First-principles data

monoclinic cesium tetrabromocadmate (P2$_1$/c, no. 14) by r2SCAN+rVV10 → cell volume V (Z = 4) 1098 Å³
orthorhombic Ga$_4$PAs$_3$ (Pmm2, no. 25) by MACE-MPA-0+D3(BJ) (machine-learned potential) → cell volume V 177.3 Å³, number of formula units Z 1
tetragonal Hf$_2$CO$_2$ (I4/mmm, no. 139) by r2SCAN+D3(BJ) → unit-cell volume (10 atoms) 153.4 Å³
V2SSe3 (Pmn21) by rev-vdW-DF2 → unit cell volume 230.4 Å³, number of formula units Z 2
Ag4S3 (R-3m) by PET-OMat-S (machine-learned potential) → unit cell volume (hexagonal axes) 402.0 Å³, number of formula units Z 3
orthorhombic Sc$_2$MoN$_4$ (Cmcm, no. 63) by r2SCAN → unit cell volume (Z = 4) 329.8 Å³
K2PtCl6-type potassium hexachlorotitanate by LDA → conventional cell volume 829.7 Å³, number of formula units Z 4
tetragonal KMgBi (P4/nmm, no. 129) by PET-OMAD-S (machine-learned potential) → volume of the conventional unit cell 197.4 Å³, number of formula units Z 2